Calculated properties

According to GGA-PBEsol, W2Mo2Ge3Si5 (Pm) (+1% uniaxial deformation along [010]) has a largest W–ligand distance in the first coordination shell of 2.709 Å and a mean strain normal to the load axis of -0.142 %.